Calculations on AsBa4Rh [P21/c] with DFT-r2SCAN yield a theoretical E_gap of 0.00 eV.